Simulation summary

## lithium titanium niobium nitride (Li2Ti3NbN6) (space group C2/m, No. 12), gap: HSE06, wavelength: 193, period: 100, width: 30, height: 150
Meep, on r2SCAN results
wire-grid polarizer extinction ratio at 193 nm: 27.8 dB
wire-grid polarizer transmittance at 193 nm: 28 %

## SrAlGeH (space group P3m1, No. 156)
Meep, on r2SCAN with the gap of HSE06 results
wire-grid polarizer extinction ratio at 193 nm: 11.9 dB
wire-grid polarizer transmittance at 193 nm: 28 %